| formula | symmetry | case | method | result |
|---|---|---|---|---|
| orthorhombic MnTaSc2 | Imm2, No. 44 | - | PET-OMat-S (machine-learned potential) | shear modulus (Hill average) 51.37 GPa; Young's modulus (Hill average) 131.1 GPa; Poisson's ratio (Hill average) 0.276; longitudinal speed of sound in a polycrystal 4.781 km/s; transverse speed of sound in a polycrystal 2.661 km/s; elastic Debye temperature 332.7 K |
| monoclinic C6Cl4S4 | P2_1/c, No. 14 | -1.2% strain applied along the [001] axis | r2SCAN+D3(BJ) | volume 19.9 Å³ per atom |
| tetragonal Ru6Th2C5 | P4/mbm, No. 127 | - | DFT-r2SCAN | reflectance (450 nm) 47 %; reflectance (550 nm) 49 %; reflectance (633 nm) 54 %; reflectance (650 nm) 54 % |
| rhombohedral Ir6Nb7 | R-3m, No. 166 | - | DFT-r2SCAN | states at the Fermi level 0.81 per eV per atom |